crystal & symmetry & method & remark & result \\
\hline
HfTiPtS6 & P3m1 & DFT-LDA & - & cell volume (Z = 1) 167.7 Å³; volume per atom 18.63 Å³ \\
cubic GeSiO4 & #216 & DFT (PBEsol) & - & unit cell volume 453.7 Å³; number of formula units Z 4 \\
orthorhombic tetrafluorogermane & #43 & r²SCAN+D3(BJ) & doubtful: it relaxed to a cell whose proportions differ from the given one's by over 8% & conventional cell volume 621.2 Å³; number of formula units Z 8; volume per atom 15.53 Å³ \\
Mg2ZnO3 & Immm & CHGNet 0.3.0+D3(BJ) (machine-learned potential) & - & volume of the conventional unit cell 114.1 Å³; number of atoms in the cell 12 \\